Simulation summary

1. ferroelectric orthorhombic HfO2, Hf-site vacancy (V_{Hf}): hybrid DFT (HSE06) (remark: the host may rearrange around v_Hf(-1); v_Hf can rearrange into a lower defect) double acceptor level (-/2-) above E_v 1.88 eV, double acceptor level (-/2-) below E_c 4.20 eV
2. orthorhombic Zn2MgS3 (space group Cmc2_1, no. 36): DFT (r2SCAN) c_V(298 K) 0.532 kJ/(kg K)
3. tetragonal GaBe2CuS4 (space group I-42m, no. 121), free carriers (electrons): r²SCAN + SOC peak thermoelectric power factor per relaxation time at 300 K 9.8 ×10¹⁰ W/(m K² s), peak thermoelectric power factor per relaxation time at 600 K 34 ×10¹⁰ W/(m K² s), peak thermoelectric power factor per relaxation time at 900 K 64 ×10¹⁰ W/(m K² s)
4. monoclinic BaGeAs2O8 (space group C2/m, no. 12): r²SCAN shifted to the HSE06 gap direct optical absorption onset E_onset at 1 μm⁻¹ 5.36 eV, computed onset energy in excess of the band gap E_g 0.28 eV, direct optical absorption onset E_onset at 10 μm⁻¹ 6.46 eV, α_direct at λ = 589 nm 0.00 per μm, theoretical maximum power conversion efficiency of a 0.5 μm thick solar cell from direct absorption 0.0 %
5. orthorhombic Zn2SrO3 (space group Immm, no. 71), -4.5% biaxial strain in the (001) plane: MS1 strain energy 30.68 meV atom⁻¹, average in-plane normal stress (+ tensile, − compressive) -9.227 GPa
6. trigonal AgCsSeF6 (space group P312, no. 149), on the lattice of CsKSeF6: hybrid DFT (HSE06) computed energy gap 5.37 eV
7. rhombohedral Sc8Ge3PSe4 (space group R-3m, no. 166): DFT (r2SCAN) density of states at the Fermi energy 0.19 per eV per atom
8. amorphous scandium-oxygen (40 at.% Sc and 60 at.% O), substitutional Mg impurity at the Sc site (Mg_{Sc}), mean over sites: DFT (r2SCAN) (remark: the same calculation in HSE06 failed its lab check; a learned potential made the glass) acceptor level (0/-) above E_v 0.24 eV
9. fergusonite YNbO4 (space group C2/c), Zr on Y's site: r²SCAN with HSE06 band edges (remark: further charges may be stable) number of unpaired electrons per defect of charge +1 0.00, number of unpaired electrons per defect of charge 0 1
10. BaAu3Sb (space group Cmcm): r²SCAN+rVV10 ε_2 at 0.5 eV excluding the intraband (Drude) term 37, ε_2 at 0.75 eV excluding the intraband (Drude) term 47, ε_2 at 1 eV excluding the intraband (Drude) term 38, ε_2 at 1.25 eV excluding the intraband (Drude) term 38, ε_2 at 1.5 eV excluding the intraband (Drude) term 27, ε_2 at 2 eV excluding the intraband (Drude) term 18
11. monoclinic BaTeO4 (space group P2_1/c, no. 14), (10-2) surface, top layer BaO, then O: DFT (r2SCAN) direction-averaged surface stress (tensile positive) 0.5 N/m
12. wurtzite GaN, pair made of a N-site vacancy and a substitutional Zn impurity at the Ga site (V_{N}–Zn_{Ga}): hybrid DFT (HSE06) E_b for Fermi level at the valence band maximum (> 0 is attractive) 1.73 eV, E_b for Fermi level in the middle of the gap (> 0 is attractive) 1.12 eV, E_b for Fermi level at the conduction band minimum (> 0 is attractive) 1.01 eV, E_b for neutral defects (> 0 is attractive) 3.87 eV